Calculated properties

r2SCAN predicts that Hf2 Se1 (P6_3/mmc) has a ħω_max of 28 meV.

PBEsol on HSE06 bands predicts that electrons in chalcopyrite CdGeP2 has a ħω_max of 48 meV.